crystal	space group	functional	unit-cell volume [Å³]	number of formula units Z	volume per atom [Å³]
tetragonal FrNa2TaO4	I-42m, tetragonal	PET-MAD-S 1.6 (machine-learned potential)	303.1	2	18.95